Rb3Y2PuO6 (space group C2/m) was studied in r²SCAN+U, where its magnetization M equals 0.00 Bohr magnetons per atom.
Within r²SCAN, the (101) surface of Ba2CaSi4B2O14 (space group I-42m) (ending in SiO over O, from the bulk band edges) is found to have an E_vac − E_VBM of 6.20 eV.
Within PET-MAD-S 1.6 (machine-learned potential), CdZnC₂N₄ (space group R3̄m, rhombohedral) (1 + 1 superlattice) is found to have a formation enthalpy of -0.10 eV/atom.
InGd₂Ge₂ (space group P4/mbm, tetragonal) was studied in r²SCAN, where its log-log slope of magnetic moment versus volume equals 0.04 and its B equals 67.8 GPa.
Within r²SCAN+rVV10, a HgCdTe₂(100) [P4̄m2] [zincblende (110)]/SrTiO₃(110) [Pm3̄m] junction is found to have an ideal work of separation of 0.39 J/m^2, a shortest film–substrate distance of 2.22 angstrom and a dipole potential step across the interface of 0.40 eV.
Ca₄P₂Te (space group Fd3̄m, cubic) was studied in r²SCAN+rVV10, where its bulk modulus B0 equals 39 GPa.
Within PBEsol+DMFT, Ba2TiRuO6 (space group Cmmm) is found to have a largest long-lived d-shell local moment in the paramagnetic state of 0.980 μ_B and a largest instantaneous d-shell magnetic moment of 1.773 μ_B.
Mn₂La₃N₅ (space group Immm, orthorhombic) was studied in r²SCAN, where its bulk modulus B0 equals 148 GPa.